Simulation summary

1. Ir2CuAl (space group P4/mmm): DFT-PBEsol calculated band-gap energy 0.00 eV
2. Cs2SeF6 (space group Fm-3m): r2SCAN+rVV10 volume per atom 20.0 Å^3/atom